Simulation summary

Q: What does LDA give for AlC2SiW2 in P63/mmc (remark: doubtful: it includes the strain energy of another functional's geometry)?
A: The enthalpy of formation is 0.13 eV/atom.

Task: estimate the MACE-MPA-0 (machine-learned potential) result for LaNi4Y3 in Cm.
Answer: enthalpy of formation -0.40 eV/atom

Task: estimate the BEEF-vdW result for Co2In2Pd2SbZr3 in I-4m2.
Answer: enthalpy of formation -0.43 eV/atom

Task: estimate the r2SCAN+U result for F6NiRb2Rh in I4/mmm.
Answer: enthalpy of formation -2.36 eV/atom

Q: What does r2SCAN+rVV10 give for CNTa4 in C2/m?
A: The enthalpy of formation is -0.86 eV/atom.

Task: estimate the HSE06 result for Ge2Mg2PSb3 in C2.
Answer: enthalpy of formation -0.17 eV/atom

Task: estimate the r2SCAN+U+rVV10 result for KBiMn2Cl8 in P-1.
Answer: enthalpy of formation -1.52 eV/atom

Q: What does r2SCAN give for Y4Cu2AuZn in R-3m?
A: The enthalpy of formation is -0.44 eV/atom.

Task: estimate the r2SCAN result for AsNb9O25 in C2.
Answer: enthalpy of formation -2.75 eV/atom

Task: estimate the rSCAN result for Si2V2W in P4/mbm.
Answer: enthalpy of formation -0.39 eV/atom

Task: estimate the r2SCAN+rVV10 result for Tl2MnSnTe4 in I-42m.
Answer: enthalpy of formation -0.39 eV/atom

Task: estimate the r2SCAN+rVV10 result for C18H16Cl2N4O2S2 in P-1.
Answer: enthalpy of formation -0.16 eV/atom

Q: What does PBEsol give for K4Nb6O17 in Pna21?
A: The enthalpy of formation is -2.63 eV/atom.

Task: estimate the r2SCAN+rVV10 result for As4La8SSe3 in R-3m.
Answer: enthalpy of formation -2.12 eV/atom

Q: What does PET-OMAD-S (machine-learned potential) give for C3HfSi2 in P3m1?
A: The enthalpy of formation is -0.11 eV/atom.

As measured, HfSi (Pnma) has a formation enthalpy of -142 kJ/mol (298 K).
Task: estimate the HSE06 result for FeB-type HfSi in Pnma.
Answer: enthalpy of formation -0.87 eV/atom

Task: estimate the PET-MAD-S 1.6 (machine-learned potential) result for Ag2Cd6Ga in P-3m1.
Answer: enthalpy of formation 0.04 eV/atom

Q: What does r2SCAN give for BiCa2Pd2 in Immm?
A: The enthalpy of formation is -0.79 eV/atom.

Task: estimate the PET-OMAD-S+D3(BJ) (machine-learned potential) result for AgCsMgS2 in Cmme.
Answer: enthalpy of formation -1.11 eV/atom

Task: estimate the r2SCAN+rVV10 result for Br3ClRb2Sn in Immm.
Answer: enthalpy of formation -1.55 eV/atom

Task: estimate the r2SCAN+rVV10 result for CdMgSe4Zn2 in I-42m.
Answer: enthalpy of formation -0.94 eV/atom

Task: estimate the OFR2 result for BiPb2Pd10Sb in I4/mmm (remark: doubtful: it includes the strain energy of another functional's geometry).
Answer: enthalpy of formation -0.28 eV/atom

Q: What does PET-OMat-S (machine-learned potential) give for Mn3Ge in Pm-3n?
A: The enthalpy of formation is -0.09 eV/atom.

Task: estimate the PET-OMat-S (machine-learned potential) result for BaMg4GeSi2 in P4/mmm.
Answer: enthalpy of formation -0.32 eV/atom

Task: estimate the r2SCAN-L result for HfAuGa in F-43m.
Answer: enthalpy of formation -0.45 eV/atom

Task: estimate the PBEsol result for GaLa3Ru in Fmmm.
Answer: enthalpy of formation -0.36 eV/atom

Task: estimate the rVV10 result for CaBi2O6 in P-31m (remark: doubtful: it includes the strain energy of another functional's geometry).
Answer: enthalpy of formation -1.46 eV/atom

Q: What does r2SCAN give for NiPRh in P4/nmm?
A: The enthalpy of formation is -0.71 eV/atom.

Q: What does r2SCAN+U+rVV10 give for Fe3(O2)4(PO4)2 in P-1?
A: The enthalpy of formation is -1.26 eV/atom.

Q: What does r2SCAN+rVV10 give for a random alloy of Ge0.867Mg0.133Te in R3m?
A: The enthalpy of formation is -0.16 eV/atom.

Task: estimate the r2SCAN result for Cu4Pd8Y in I4/mmm.
Answer: enthalpy of formation -0.34 eV/atom

Task: estimate the r2SCAN result for Ti2CoP in P21/m.
Answer: enthalpy of formation -0.85 eV/atom